DFT results

## S4SbSc5 (Immm)
r²SCAN results
density: 4.10 g/cc
signed distance to the hull of all other phases (positive above): 81 meV per atom
cohesive energy: 5.30 eV/atom
total DOS at the Fermi energy: 0.50 per eV per atom